Calculated properties

CuYTe₂ (P2/m, no. 10) / r²SCAN with spin–orbit coupling / valence split off energy 0.69 eV / valence spin splitting 0.00 meV / valence spin splitting coefficient α 0.00 eV Å / conduction spin splitting 0.00 meV / conduction spin splitting coefficient α 0.00 eV Å
In₈As₇P (F4̄3m, no. 216) / r²SCAN with spin–orbit coupling / valence split off energy 0.31 eV / valence spin splitting 0.00 meV / conduction spin splitting 0.00 meV
Li3YSe3 (R-3) / r²SCAN with spin–orbit coupling / valence split off energy 0.40 eV / valence spin splitting 0.00 meV / valence spin splitting coefficient α 0.00 eV Å / conduction spin splitting 0.00 meV / conduction spin splitting coefficient α 0.00 eV Å
TiAu₃KSe₄ (P4̄3m, no. 215) / r²SCAN with spin–orbit coupling / valence split off energy 0.10 eV / valence spin splitting 0.00 meV / conduction spin splitting 0.00 meV
GaCuIBr₃ (P1, no. 1) / r²SCAN with spin–orbit coupling / valence split off energy 0.11 eV / valence spin splitting 0.00 meV / valence spin splitting coefficient α 0.07 eV Å / conduction spin splitting 5 meV / conduction spin splitting coefficient α 0.21 eV Å
ZnTe (R3̄m, no. 166) / r²SCAN with spin–orbit coupling / valence split off energy 0.87 eV / valence spin splitting 0.00 meV / valence spin splitting coefficient α 0.00 eV Å / conduction spin splitting 0.00 meV / conduction spin splitting coefficient α 0.00 eV Å
La3YZr4O14 (R-3m) / r²SCAN with spin–orbit coupling / valence split off energy 0.078 eV / valence spin splitting 0.00 meV / valence spin splitting coefficient α 0.00 eV Å / conduction spin splitting 0.00 meV / conduction spin splitting coefficient α 0.00 eV Å
InCd₂CuS₄ (I4̄2m, no. 121) / r²SCAN with spin–orbit coupling / valence split off energy 0.055 eV / valence spin splitting 0.00 meV / valence spin splitting coefficient α 0.06 eV Å / conduction spin splitting 0.00 meV / conduction spin splitting coefficient α 0.06 eV Å